Calculated properties

Q: What does r2SCAN give for OsSbTe (space group P21/c, no. 14)?
A: The Os root mean square displacement (1D RMSD) at 0 K is 0.026 Å, the Sb root mean square displacement (1D RMSD) at 0 K is 0.032 Å and the Te root mean square displacement (1D RMSD) at 0 K is 0.030 Å.

Task: estimate the r2SCAN result for L21 Ru2MnGe.
Answer: Ru root mean square displacement (1D RMSD) at 0 K 0.033 Å, Mn root mean square displacement (1D RMSD) at 0 K 0.037 Å and Ge root mean square displacement (1D RMSD) at 0 K 0.036 Å

Q: What does r2SCAN give for CeN (cerium mononitride) (space group Fm-3m, no. 225)?
A: The Ce root mean square displacement (1D RMSD) at 0 K is 0.031 Å and the N root mean square displacement (1D RMSD) at 0 K is 0.066 Å.

Q: What does r2SCAN give for Na2Cu2ZrS4 (space group C2/m, no. 12)?
A: The Na root mean square displacement (1D RMSD) at 0 K is 0.077 Å, the Cu root mean square displacement (1D RMSD) at 0 K is 0.052 Å, the Zr root mean square displacement (1D RMSD) at 0 K is 0.040 Å and the S root mean square displacement (1D RMSD) at 0 K is 0.051 Å.

Q: What does r2SCAN give for half-Heusler ScNiSb (space group F-43m)?
A: The Sc root mean square displacement (1D RMSD) at 0 K is 0.043 Å, the Ni root mean square displacement (1D RMSD) at 0 K is 0.041 Å and the Sb root mean square displacement (1D RMSD) at 0 K is 0.033 Å.

Q: What does r2SCAN give for Pm2O3 (promethium sesquioxide) (space group P-3m1, no. 164)?
A: The Pm root mean square displacement (1D RMSD) at 0 K is 0.032 Å and the O root mean square displacement (1D RMSD) at 0 K is 0.058 Å.

Task: estimate the r2SCAN result for Na6Be8O11 (space group P-1, no. 2).
Answer: Na root mean square displacement (1D RMSD) at 0 K 0.070 Å, Be root mean square displacement (1D RMSD) at 0 K 0.061 Å and O root mean square displacement (1D RMSD) at 0 K 0.059 Å

Q: What does r2SCAN give for Tl3ThF7 (space group Cmcm)?
A: The Tl root mean square displacement (1D RMSD) at 0 K is 0.045 Å, the Th root mean square displacement (1D RMSD) at 0 K is 0.030 Å and the F root mean square displacement (1D RMSD) at 0 K is 0.073 Å.

Task: estimate the r2SCAN result for Mg2PtSi (space group P63/mmc, no. 194).
Answer: Mg root mean square displacement (1D RMSD) at 0 K 0.057 Å, Pt root mean square displacement (1D RMSD) at 0 K 0.031 Å and Si root mean square displacement (1D RMSD) at 0 K 0.052 Å

Q: What does r2SCAN give for In2CrTeO8 (space group Cmmm, no. 65)?
A: The In root mean square displacement (1D RMSD) at 0 K is 0.032 Å, the Cr root mean square displacement (1D RMSD) at 0 K is 0.036 Å, the Te root mean square displacement (1D RMSD) at 0 K is 0.027 Å and the O root mean square displacement (1D RMSD) at 0 K is 0.055 Å.

Q: What does r²SCAN+rVV10 give for Na2S·5H2O (space group Cmcm, no. 63)?
A: The Na root mean square displacement (1D RMSD) at 0 K is 0.070 Å, the O root mean square displacement (1D RMSD) at 0 K is 0.079 Å, the H root mean square displacement (1D RMSD) at 0 K is 0.146 Å and the S root mean square displacement (1D RMSD) at 0 K is 0.061 Å.

Q: What does r2SCAN give for Li2B4O7 (dilithium tetraborate) (space group I41cd, no. 110)?
A: The Li root mean square displacement (1D RMSD) at 0 K is 0.091 Å, the B root mean square displacement (1D RMSD) at 0 K is 0.052 Å and the O root mean square displacement (1D RMSD) at 0 K is 0.055 Å.